DFT results

With DFT-r2SCAN, we obtain for CrInZr₂ [P4/mmm] a mean imaginary dielectric constant ε₂ due to interband transitions at wavelengths of 800 to 2500 nm of 23. Calculations on BiIn₂Sr [P4/mmm] with r2SCAN+rVV10 yield a rigidity modulus of 17.9 GPa, an E of 46.5 GPa, a ν of 0.30, a D_calc of 7.42 g cm⁻³, a B of 38.1 GPa and an A_U of 0.19. Calculations on amorphous Fe46Ni39B15 with DFT-r2SCAN (remark: a learned potential made the glass; some cells are partly ordered) yield a material density of 7.91 g cm⁻³. With r2SCAN+rVV10 with HSE06 band edges, we obtain for F on Se's site in Tl3BSe3 [P21/m] (site 4f at 0.25 0.58 0.17, in the growth that favours it most) a defect formation energy E^f for a mid-gap Fermi level of 0.87 eV.